r2SCAN+rVV10 predicts that the Chevrel-phase Mo₃Te₄(101̄1)/tetragonal niobium arsenide (001) interface has a shortest distance across of 2.72 Å.